| formula | space group | functional | superconducting transition temperature from isotropic Eliashberg theory [K] |
|---|---|---|---|
| BeSrGe | P6$_{3}$/mmc | isotropic Eliashberg theory in PBEsol | 0.0 |
| Pd$_{3}$NaSb$_{2}$ | P6mm | isotropic Eliashberg theory in PBEsol | 1.1 |